Calculated properties

Task: estimate the r²SCAN+rVV10 result for tetragonal Rb2TeBr6 (I4/m).
Answer: volume of the unit cell (18 atoms) 613.4 Å³ and volume per atom 34.08 Å³

Task: estimate the vdW-DF2 result for strontium hexafluorotitanate (R-3m, rhombohedral).
Answer: volume of the unit cell (hexagonal axes, Z = 3) 328.8 Å³ and volume per atom 13.70 Å³

Task: estimate the MACE-MPA-0+D3(BJ) (machine-learned potential) result for Hf2SiGeO8 (Cm).
Answer: volume of the unit cell 621.3 Å³ and number of formula units Z 2

Task: estimate the r²SCAN result for Ni7PdAu6Al2 (C2, monoclinic).
Answer: volume of the unit cell 438.5 Å³ and number of formula units Z 2